Simulation summary

Cs5NiO4 (space group P21/c), temperature: 300 / r²SCAN+U (remark: without scattering by spins) / r2SCAN+U Boltzmann-transport lattice thermal conductivity κ_l along the highest-κ direction at 300 K: 0.39 W/(m·K) / orientation-averaged κ_ph at 300 K with all elements monoisotopic (Boltzmann transport, r2SCAN with a Hubbard U correction): 0.32 W/(m·K) / κ_L along a at 300 K (BTE, r2SCAN+U): 0.30 W/(m·K) / b-axis lattice thermal conductivity κ_l at T = 300 K from Boltzmann transport theory at the r²SCAN+U level: 0.27 W/(m·K) / lattice thermal conductivity along the c axis at 300 K (BTE, r2SCAN+U): 0.38 W/(m·K)